formula, symmetry, case, experiment, method, remark, computed electronic band gap [eV]
Li7NbO6, R3, -, -, r2SCANh, -, 5.19
TiO(NO3)2, Cmc21, -, -, HSE, -, 3.82
Ba8Sr8ZrTi15O48, Imm2, -, -, r2SCANh, -, 3.14
Cu3SeI, P1, -, -, HSE, -, 1.28
Sr3Pa2PuP6, C2/m, -, -, r2SCAN+rVV10, -, 0.00
Sc2NbRu3, Cmmm, -, -, r²SCAN, -, 0.00
YSc2GaC, P4/mmm, lattice fixed to that of YSc2AlC, -, HSE, -, 0.00
CaAcSnN3, Pmmn, -, -, HSE, -, 1.58
Ba3ZrTi2O9, Amm2, under biaxial strain of +0.5% in the (001) plane, -, HSE, -, 3.52
KSbBrF3, P-1, -, -, HSE, -, 4.70
GaCl, Cmcm, "uniaxial ε_[001] = +1.6%, ε⊥ = 0", -, optB88-vdW, -, 0.00
CrSbTe, P213, -, -, HSE, -, 0.76
Li2Ga2S3Se, C2, -, -, HSE, -, 3.91
RaMn3(PO4)3, Imma, -, -, r2SCAN+U, -, 0.26
Sn4GeSSe9, Cm, -, -, HSE06+D3(BJ), -, 1.01
CaMnBrCl5, P1, -, -, HSE, -, 1.71
RbKInF5, Pmmm, -, -, AM05, -, 4.86
t-HfO2, -, -, HfO2 (phase not stated): band gap = 5.8 eV, HSE, -, 6.37
MgZrIrGa, F-43m, -, -, HSE, -, 0.00
Pd6Au2B, Fm-3m, -, -, r²SCAN, -, 0.00
CaMgAsI, P-3m1, -, -, HSE, -, 2.53
cubic VO, -, using the r2SCAN+U-optimized structure, -, LC-ωPBE, -, 9.06
CrTiVTe4, Cm, -, -, HSE, -, 0.13
LiC2HO2, P-1, -, -, HSE, "doubtful: the step to a band edge, which was taken from another method's bands, may not hold here", 4.52